Calculated properties

Within PBEsol, gallium bismuth antimonide (Ga2BiSb) (Pmm2) is found to have a relative energy vs. the P-4m2 ordering with 17% heteroatomic pairs of 0.563 meV atom⁻¹.